DFT results

Within DFT-r2SCAN, Ba3Sb2P [P-62m] (temperature: 600, carriers: electrons, doping: 19) is found to have a thermoelectric power factor (PF) anisotropy ratio, best/worst axis, with electron doping optimised for the best axis (AMSET, T = 600 K) of 198.6, a peak dimensionless figure of merit for electron carriers at 600 K with an assumed phonon thermal conductivity κph of 0.59, an electron DP constant of 2.8 eV, an ε_inf specified in the AMSET settings of 8.2, a static dielectric constant used in AMSET of 13.3 and an effective phonon energy for polar optical scattering of 19 meV.